Computed values

DFT (r2SCAN) run on monoclinic Pu2CeSr3N6 in #12 finished: electron band mass = 3.00 mₑ